Computed values

intermetallic Ca2Ir2InGa3 (Cm, monoclinic) by r²SCAN => formation energy from the elements -0.62 eV/atom